F2S3SnSr2 (space group Pnma) by r2SCANh → unit-cell volume 671.4 Å³, number of atoms in the cell 32
Li6SrRh2 intermetallic (space group P6/mmm) by r2SCAN meta-GGA → unit-cell volume 158.5 Å³, number of formula units Z 1
beta-Si2W by r2SCAN meta-GGA → unit-cell volume 120.2 Å³, number of atoms in the cell 9
aluminum tin oxide Al2SnO5 (space group Cmcm) by r2SCAN meta-GGA → unit-cell volume 350.1 Å³, number of formula units Z 4
Sc2Mg2Hf (space group I4/mmm) by r2SCAN meta-GGA → unit-cell volume (10 atoms) 231.6 Å³
Br4Cd2F2Zn (space group I4/mmm) by PET-MAD-S 1.6 (machine-learned potential) → unit-cell volume (Z = 2) 536.8 Å³, volume per atom 29.82 Å³
Cl4I2K2S (space group I4/m) by r2SCAN-L → unit-cell volume (18 atoms) 546.7 Å³
HfO8PbSi2 (space group I-4m2) by r2SCAN meta-GGA → unit-cell volume 268.4 Å³, number of atoms in the cell 24
Y2Ti2Si2H (space group I4/mmm) by r2SCAN+rVV10 → unit-cell volume (Z = 2) 245.4 Å³
calcium yttrium osmium oxide Ca5Y4Os3O18 (space group Pc) by r2SCAN meta-GGA → unit-cell volume (60 atoms) 768.6 Å³
YH3 (space group I4/mmm) by r2SCAN meta-GGA → unit-cell volume 68.56 Å³, number of atoms in the cell 8
NaSr2InBr6 (space group R3) by r2SCAN+rVV10 → unit-cell volume (hexagonal axes) 1069 Å³, number of formula units Z 3
cubic LaAlO3 (space group Pm-3m) by SevenNet-l3i5+D3(BJ) (machine-learned potential) → unit-cell volume 54.22 Å³, number of atoms in the cell 5
lutetium cobalt fluoride LuCoF5 (space group C2/c) by HSE06 hybrid DFT → unit-cell volume 404.2 Å³, number of formula units Z 4
Hf (space group Im-3m) by optB86b-vdW → unit-cell volume 43.11 Å³, number of atoms in the cell 2
MoRu (space group P21/m) by DFT (PBEsol) → unit-cell volume 57.75 Å³, number of atoms in the cell 4, volume per atom 14.44 Å³